Computed values

Q: What does PW91 give for BiTaO4 [Cmmm]?
A: The volume of the conventional unit cell is 175.5 Å³ and the number of atoms in the cell is 12.

Q: What does GGA-PBEsol give for B1 BaS?
A: The volume of the conventional unit cell (8 atoms) is 255.9 Å³.

Q: What does PET-MAD-S 1.6 (machine-learned potential) give for Ge<sub>2</sub>LaRu<sub>2</sub> [I4/mmm]?
A: The volume of the conventional unit cell is 189.1 Å³, the number of formula units Z is 2 and the volume per atom is 18.91 Å³.

Q: What does PET-OMAD-S (machine-learned potential) give for Ga<sub>2</sub>MgO<sub>4</sub> [Pnma]?
A: The volume of the conventional unit cell (Z = 4) is 266.5 Å³ and the volume per atom is 9.517 Å³.

Q: What does HSE06 hybrid DFT give for CoCr<sub>2</sub> [Fd-3m]?
A: The volume of the conventional unit cell is 264.5 Å³, the number of atoms in the cell is 24 and the volume per atom is 11.02 Å³.

Q: What does PET-OMAD-S (machine-learned potential) give for Ag<sub>2</sub>CdSe<sub>4</sub>Sn [Pm]?
A: The volume of the conventional unit cell (8 atoms) is 218.7 Å³.

Task: estimate the N12 result for B-O<sub>5</sub>V<sub>2</sub>.
Answer: volume of the conventional unit cell (Z = 4) 284.3 Å³

Task: estimate the SevenNet-0 (machine-learned potential) result for ordered NaTa<sub>0.5</sub>Nb<sub>0.5</sub>O<sub>3</sub> [R3].
Answer: volume of the conventional unit cell (hexagonal axes, 30 atoms) 371.7 Å³